Simulation summary

At the HSE06 hybrid DFT level, InGa6P7 (R3m) (-1% biaxial strain in the (0001) plane) shows a lowest optical phonon at the zone centre (negative if imaginary) of 42.30 cm⁻¹.